First-principles data

TcPu2N3 in Immm was studied in DFT-HSE06, where its calculated energy gap equals 0.00 eV.
As measured, BiAlO3 (perovskite, R3c) has a density of 8.201 g/cm³ (from unit-cell volume). Within DFT-r2SCAN, BiAlO3 in R3m is found to have a formation energy relative to the convex hull of 57 meV per atom, a cohesive energy (E_coh) of 5.14 eV per atom, a theoretical density of 8.40 g/cm³ and a formation energy per atom including spin-orbit coupling of -2.168 eV per atom.